r²SCAN+rVV10 predicts that a P6/mmm TiB₂(0001)/P6₃/mmc Ti(101̄1) junction, coincidence cell 4 has a work of separation of 8.81 J/m², a shortest distance across of 2.29 Å and a contact potential of 2.22 eV.
r²SCAN+rVV10 predicts that a Cmcm ScGe₂(010)/Pnma Sb₂S₃(100) junction (remark: this method failed a lab check: work of separation) has a work of separation of 1.19 J/m².
r²SCAN+rVV10 gives a Fm3̄m Cs₂GeF₆(111)/P6₃/mmc InSe(0001) junction a work of separation of 0.16 J/m², a shortest distance across of 3.54 Å and an interface dipole of -0.32 eV.
r²SCAN+rVV10 gives a P3̄m1 TiSe₂(0001)/P6₃/mmc RhTe(101̄1) junction a work of separation of 0.396 J/m², a shortest distance across of 2.46 Å and a contact potential of 0.772 eV.
r²SCAN+rVV10 predicts that R3m MoS2(0001) on P63/mmc SrCuAs(0001) has a work of separation of 0.844 J/m², a shortest distance across of 2.94 Å and an interface dipole of 2.57 eV.
r²SCAN+rVV10 predicts that Fm-3m Cu(100) on P-6m2 WC(10-10) has a work of separation of 3.59 J/m², a shortest distance across of 1.91 Å and a contact potential of -0.862 eV.
r²SCAN+rVV10 predicts that a Cmcm LaRh(010)/Fm3̄m LaSe(100) junction has a work of separation of 0.92 J/m², a shortest distance across of 2.58 Å and a contact potential of 0.48 eV.
r²SCAN+rVV10 predicts that F-43m CuCl(110) on P-3m1 TiS2(0001) has a work of separation of 0.44 J/m², a shortest distance across of 2.20 Å and an interface dipole of -1.02 eV.
r²SCAN+rVV10 gives a P2₁3 CoSi(100)/Pbam PbZrO₃(001) junction (remark: this method failed a lab check: work of separation) a work of separation of 2.14 J/m².
r²SCAN+rVV10 gives a Cmcm Pd₃S(001)/Fd3̄m LaMg₂(100) junction, coincidence cell 4 a work of separation of 3.72 J/m², a shortest distance across of 2.46 Å and a contact potential of 1.64 eV.
r²SCAN+rVV10 predicts that the interface between Cu(111) and W-terminated WC(0001) (tungsten carbide type) has a work of separation of 4.16 J/m², a work of adhesion (at most twice the metal's surface energy) of 3.71 J/m², a contact angle of 0 degrees and a spacing of 2.22 Å.
r²SCAN+rVV10 predicts that an Im3̄m Nb(110)/Pnma LaYO₃(100) junction (remark: this method failed a lab check: work of separation) has a work of separation of 1.90 J/m².